Simulation summary

Formula & Space group & Functional & Result \\
\hline
Al4Si2SeS & Aem2 & PET-OMAD-S (machine-learned potential) & conventional cell volume 718.3 Å³; number of atoms in the cell 32 \\
Ga2Cu4Y & I4/mmm & PET-OMat-S (machine-learned potential) & conventional cell volume 210.4 Å³; number of formula units Z 2; volume per atom 15.03 Å³ \\
ZnMnTeO6 & P312 & r2SCAN+U+rVV10 & conventional cell volume (Z = 1) 95.40 Å³ \\
CoNiGeSi & P21/m & GGA-PBEsol & conventional cell volume (Z = 2) 98.43 Å³; volume per atom 12.30 Å³ \\